Calculated properties

With BEEF-vdW, we obtain for Au₂RhLu (P4/mmm, no. 123) an elastic constant C33 of 173.8 GPa, an elastic constant C44 of 73.49 GPa, a Poisson's ratio (Hill average) of 0.322, a longitudinal speed of sound in a polycrystal of 3.552 km/s, a transverse speed of sound in a polycrystal of 1.819 km/s and an elastic Debye temperature of 229.8 K.
Calculations on PtAs2 (Pa-3) with r2SCANh yield an elastic constant C33 of 352 GPa, an elastic constant C44 of 86.6 GPa and an elastic constant C66 of 86.6 GPa.
With PBEsol, we obtain for Al₂CuRh₃ (P4/mmm, no. 123) an elastic constant C33 of 303.4 GPa, an elastic constant C44 of 125.2 GPa, a Drude plasma energy (mean over directions) of 4.946 eV, a Drude plasma energy (in the basal plane) of 5.266 eV, a Drude plasma energy (along c) of 4.234 eV and a resistivity times mean free path, ρλ (mean over directions) of 11.04 10⁻¹⁶ Ω m².
With RPBE, we obtain for filled skutterudite Ru₄CeSb₁₂ an elastic constant C33 of 183 GPa, an elastic constant C44 of 43.8 GPa and an elastic constant C66 of 43.8 GPa.